Simulation summary

Calculations on BaMgGe in Pnma with GAM (remark: doubtful: it relaxed to a cell whose proportions differ from the given one's by over 8%) yield a unit-cell volume of 357.3 Å³ and a number of atoms in the cell of 12.